DFT results

Task: estimate the r²SCAN+rVV10 shifted to the HSE06 gap result for C18H30CoN8O10 (space group P-1).
Answer: photon energy at which the direct absorption coefficient reaches 1 μm⁻¹ 4.33 eV, calculated absorption edge offset above Eg 0.76 eV, photon energy at which the direct absorption coefficient reaches 10 μm⁻¹ 4.46 eV, coefficient of direct absorption for 589 nm light 0.00 per μm and ideal PCE at 0.5 μm absorber thickness (direct transitions only) 0.2 %

Task: estimate the r²SCAN+rVV10 shifted to the HSE06 gap result for C6H8ClN3O5 (space group P-1).
Answer: photon energy at which the direct absorption coefficient reaches 1 μm⁻¹ 4.27 eV, calculated absorption edge offset above Eg 0.10 eV, photon energy at which the direct absorption coefficient reaches 10 μm⁻¹ 4.27 eV, coefficient of direct absorption for 589 nm light 0.00 per μm and ideal PCE at 0.5 μm absorber thickness (direct transitions only) 0.0 %